DFT results

## SmPd3Tl5 intermetallic (Amm2)
r2SCAN results
cell volume V (Z = 2): 414.4 Å³

## W5GeSi9 (Fmm2)
PBE results
cell volume V: 831.2 Å³
number of formula units Z: 4

## tantalum hemicarbide (P-31m)
HSE06 results
volume of the unit cell: 123.4 Å³
number of atoms in the cell: 9

## zinc hafnium tin oxide (Zn3HfSnO7) (I4mm)
MACE-MPA-0 (machine-learned potential) results
unit cell volume (Z = 2): 313.4 Å³